Simulation summary

1. cubic AlMo$_2$ in Fm-3m: WC unit-cell volume 206.5 Å³, number of atoms in the cell 12